{"compound": "Ir₃Li₄F", "space_group": "P6₃/mmc", "method": "r2SCAN+rVV10", "plasma frequency anisotropy (ωp,max − ωp,min) [eV]": 7.89}